Simulation summary

At the optB86b-vdW level, TiRh [P4/mmm] shows a cell volume V of 29.32 Å³ and a number of atoms in the cell of 2. At the SevenNet-l3i5 (machine-learned potential) level, Al₃Nb₃N₈ [P-6] shows a cell volume V (Z = 1) of 201.1 Å³. At the r2SCAN level, Li2Ba6AgRe3N12 [P21/m] shows a cell volume V of 834.7 Å³, a number of formula units Z of 2 and a volume per atom of 17.39 Å³. According to r2SCAN, Cs₂LuInI₆ [P4/mmm] has a cell volume V of 493.1 Å³, a number of atoms in the cell of 10 and a volume per atom of 49.31 Å³.